Simulation summary

According to r2SCAN, the (010) surface of CrB-type scandium monosilicide [Cmcm] (remark: on (010), N next to Sc, H to Sc and Si) has a r²SCAN barrier height ΔE‡ for dissociating adsorbed NH3 of 1.09 eV, an energy barrier for dissociating gaseous NH3 on the surface (r²SCAN) of 0.19 eV and a r2SCAN transition-state energy for NH3 dissociation of 0.188 eV.